| formula | space group | case | theory | result |
|---|---|---|---|---|
| Ge3LuNi2 | I4/mmm | double counting: fixed, bands: pbesol, kelvin: 600 | PBEsol+DMFT at 600 K with a fixed double counting | magnetic-ion contribution to the states at the poorer edge of the DMFT gap (0 if there is no gap or a wide band sets it) 0.00 % |
| Chevrel-phase CoMo6Se8 | - | double counting: fixed, bands: pbesol, kelvin: 600 | PBEsol+DMFT at 600 K with a fixed double counting | magnetic-ion contribution to the states at the poorer edge of the DMFT gap (0 if there is no gap or a wide band sets it) 0.00 % |
| GeSiTi | Cmcm | - | PBEsol+DMFT at 600 K with a fixed double counting | magnetic-ion contribution to the states at the poorer edge of the DMFT gap (0 if there is no gap or a wide band sets it) 0.00 % |
| Mn23W6 | R-3m | double counting: fixed, bands: pbesol, kelvin: 600 | PBEsol+DMFT at 600 K with a fixed double counting | magnetic-ion contribution to the states at the poorer edge of the DMFT gap (0 if there is no gap or a wide band sets it) 0.00 %; DMFT lasting moment m averaged over the Mn sites 1.09 μB |
| Fe6SbSn | P-6m2 | double counting: fixed, bands: r2scan, kelvin: 300 | r2SCAN+DMFT at 300 K with a fixed double counting | magnetic-ion contribution to the states at the poorer edge of the DMFT gap (0 if there is no gap or a wide band sets it) 0.00 % |
| CoCrRuSi | F-43m | j: 0.5, double counting: fixed, bands: r2scan, kelvin: 600 | r2SCAN+DMFT at 600 K with J = 0.5 eV and a fixed double counting | magnetic-ion contribution to the states at the poorer edge of the DMFT gap (0 if there is no gap or a wide band sets it) 0.00 % |
| AlGeMn6 | P4/mmm | - | r2SCAN+DMFT at 600 K with a fixed double counting | magnetic-ion contribution to the states at the poorer edge of the DMFT gap (0 if there is no gap or a wide band sets it) 0.00 %; DMFT lasting moment m averaged over the Mn sites 2.61 μB |
| Gd2Mo2O7 | Fd-3m | - | r2SCAN+DMFT at 600 K | magnetic-ion contribution to the states at the poorer edge of the DMFT gap (0 if there is no gap or a wide band sets it) 0.00 % |
| Zr2CrSi2 | P4/mbm | u: 5.9, j: 0.82, double counting: fixed, bands: r2scan, kelvin: 600 | r2SCAN+DMFT at 600 K with U = 5.9 eV, J = 0.82 eV and a fixed double counting | magnetic-ion contribution to the states at the poorer edge of the DMFT gap (0 if there is no gap or a wide band sets it) 0.00 % |
| dicobalt boride | I4/mcm | double counting: fixed, bands: pbesol, kelvin: 600 | PBEsol+DMFT at 600 K with a fixed double counting | magnetic-ion contribution to the states at the poorer edge of the DMFT gap (0 if there is no gap or a wide band sets it) 0.00 % |
| VPd5 | I41/amd | u: 4.2, double counting: fixed, bands: pbesol, kelvin: 600 | PBEsol+DMFT at 600 K with U = 4.2 eV and a fixed double counting | magnetic-ion contribution to the states at the poorer edge of the DMFT gap (0 if there is no gap or a wide band sets it) 0.00 % |
| Fe4Ge3Hf2Nb2Si4 | I4/mmm | double counting: fixed, kelvin: 600 | PBEsol+DMFT at 600 K with a fixed double counting | magnetic-ion contribution to the states at the poorer edge of the DMFT gap (0 if there is no gap or a wide band sets it) 0.00 % |
| B2Ba3Pd7 | R-3m | - | PBEsol+DMFT at 600 K with a fixed double counting | magnetic-ion contribution to the states at the poorer edge of the DMFT gap (0 if there is no gap or a wide band sets it) 0.00 % |
| iron diboride | P63/mmc | double counting: fixed, bands: pbesol, kelvin: 600 | PBEsol+DMFT at 600 K with a fixed double counting | magnetic-ion contribution to the states at the poorer edge of the DMFT gap (0 if there is no gap or a wide band sets it) 0.00 % |
| HfCrP | Pnma | double counting: fixed, bands: r2scan, kelvin: 600 | r2SCAN+DMFT at 600 K with a fixed double counting | magnetic-ion contribution to the states at the poorer edge of the DMFT gap (0 if there is no gap or a wide band sets it) 0.00 % |
| C3Ta2Zr | P-3m1 | double counting: fixed, bands: r2scan, kelvin: 600 | r2SCAN+DMFT at 600 K with a fixed double counting | magnetic-ion contribution to the states at the poorer edge of the DMFT gap (0 if there is no gap or a wide band sets it) 0.00 % |
| ZrV2O5 | C2/c | double counting: following, bands: r2scan, kelvin: 600 | r2SCAN+DMFT at 600 K | magnetic-ion contribution to the states at the poorer edge of the DMFT gap (0 if there is no gap or a wide band sets it) 86 % |
| cubic perovskite NbO3Sr | Pm-3m | double counting: following, bands: pbesol, kelvin: 600 | PBEsol+DMFT at 600 K | magnetic-ion contribution to the states at the poorer edge of the DMFT gap (0 if there is no gap or a wide band sets it) 0.00 % |
| CaGe2Mn2 | I4/mmm | - | r2SCAN+DMFT at 600 K with a fixed double counting | magnetic-ion contribution to the states at the poorer edge of the DMFT gap (0 if there is no gap or a wide band sets it) 0.00 %; DMFT lasting moment m averaged over the Mn sites 3.05 μB |
| La4NiTi2N7 | I4mm | - | r2SCAN+DMFT at 600 K with a fixed double counting | magnetic-ion contribution to the states at the poorer edge of the DMFT gap (0 if there is no gap or a wide band sets it) 0.00 % |
| B20 CrGe | P213 | double counting: fixed, bands: r2scan, kelvin: 600 | r2SCAN+DMFT at 600 K with a fixed double counting | magnetic-ion contribution to the states at the poorer edge of the DMFT gap (0 if there is no gap or a wide band sets it) 0.00 % |
| TaCo2Ni | R-3m | double counting: fixed, kelvin: 600 | PBEsol+DMFT at 600 K with a fixed double counting | magnetic-ion contribution to the states at the poorer edge of the DMFT gap (0 if there is no gap or a wide band sets it) 0.00 % |
| Mo4Fe4GeSi3 | Pmn21 | double counting: fixed, bands: r2scan, kelvin: 600 | r2SCAN+DMFT at 600 K with a fixed double counting | magnetic-ion contribution to the states at the poorer edge of the DMFT gap (0 if there is no gap or a wide band sets it) 0.00 % |
| ZrFe6Ge6 | P6/mmm | - | PBEsol+DMFT at 600 K with a fixed double counting | magnetic-ion contribution to the states at the poorer edge of the DMFT gap (0 if there is no gap or a wide band sets it) 0.00 %; DMFT lasting moment m averaged over the Fe sites 1.20 μB |
| AsCsMn4S3 | Cmcm | double counting: following, kelvin: 600 | PBEsol+DMFT at 600 K | magnetic-ion contribution to the states at the poorer edge of the DMFT gap (0 if there is no gap or a wide band sets it) 29 % |
| VSi2N4 | P63/mmc | double counting: following, bands: r2scan, kelvin: 600 | r2SCAN+DMFT at 600 K | magnetic-ion contribution to the states at the poorer edge of the DMFT gap (0 if there is no gap or a wide band sets it) 0.00 % |
| O9V3Zr | C2 | double counting: following, bands: pbesol, kelvin: 600 | PBEsol+DMFT at 600 K | magnetic-ion contribution to the states at the poorer edge of the DMFT gap (0 if there is no gap or a wide band sets it) 17 % |
| orthorhombic copper germanate | - | double counting: following, bands: pbesol, kelvin: 600 | PBEsol+DMFT at 600 K | magnetic-ion contribution to the states at the poorer edge of the DMFT gap (0 if there is no gap or a wide band sets it) 0.00 % |
| Al4CrN4Ti7 | P63mc | double counting: following, bands: pbesol, kelvin: 600 | PBEsol+DMFT at 600 K | magnetic-ion contribution to the states at the poorer edge of the DMFT gap (0 if there is no gap or a wide band sets it) 0.00 % |
| CoPd4Cu3 | Im-3m | double counting: fixed, bands: r2scan, kelvin: 600 | r2SCAN+DMFT at 600 K with a fixed double counting | magnetic-ion contribution to the states at the poorer edge of the DMFT gap (0 if there is no gap or a wide band sets it) 0.00 % |
| Fe2GeLaRh2Si3Y | P4mm | double counting: fixed, bands: pbesol, kelvin: 600 | PBEsol+DMFT at 600 K with a fixed double counting | magnetic-ion contribution to the states at the poorer edge of the DMFT gap (0 if there is no gap or a wide band sets it) 0.00 % |
| Ge4Rh | P3121 | - | r2SCAN+DMFT at 600 K with a fixed double counting | magnetic-ion contribution to the states at the poorer edge of the DMFT gap (0 if there is no gap or a wide band sets it) 0.00 % |